Simulation summary

compound; symmetry; method; remark; result
W2CrAl; Immm; r2SCAN meta-GGA; -; "C44 88.0 GPa; C55 160 GPa; C66 174 GPa"
La6Bi5Te; C2/m; r²SCAN+rVV10; -; "C11 93.9 GPa; C12 28.0 GPa; C13 41.6 GPa; C22 94.3 GPa; C23 41.9 GPa; C33 80.1 GPa"
LaScSi; P4/nmm; r2SCAN meta-GGA; -; "C11 114 GPa; C12 39.9 GPa; C13 38.7 GPa; C33 121 GPa; C44 37.0 GPa; C66 50.1 GPa"
CoGa2S4; I-4; r²SCAN and PBEsol+U; -; "C11 73.1 GPa; C12 37.2 GPa; C13 39.2 GPa; C33 81.2 GPa; C44 43.4 GPa; C66 44.9 GPa"
Cr2Co3Ir3; Pm; r2SCAN meta-GGA; -; C46 15.7 GPa
BaAgSn2S6; C2/c; r²SCAN+rVV10; elastically unstable; "C44 15.0 GPa; C55 19.3 GPa; C66 -0.6 GPa; C15 5.0 GPa; C25 -3.3 GPa; C35 -3.2 GPa"
Ta4Nb3; R-3m; r2SCAN meta-GGA; -; "C11 264 GPa; C12 151 GPa; C13 161 GPa; C33 248 GPa; C44 54.4 GPa; C14 -3.7 GPa"
CsGdMo2O8; P2/c; r2SCAN meta-GGA; -; "C44 22.8 GPa; C55 7.2 GPa; C66 11.7 GPa; C15 5.4 GPa; C25 1.8 GPa; C35 -2.5 GPa"